Computed values

monoclinic Co₂Pt (Cm); r²SCAN; convex hull distance ΔE_hull 74 meV atom⁻¹; E_coh 5.09 eV atom⁻¹; DOS(EF) 0.79 per eV per atom; Sommerfeld constant without mass enhancement 5.55 mJ/(mol K²); ρ 13.83 g/cc; DFT+SOC formation energy -0.046 eV atom⁻¹
tetragonal NbTc₂Zr (P4/mmm); r²SCAN; convex hull distance ΔE_hull 0.0 meV atom⁻¹; E_coh 6.59 eV atom⁻¹; DOS(EF) 0.69 per eV per atom; Sommerfeld constant without mass enhancement 6.56 mJ/(mol K²); ρ 9.40 g/cc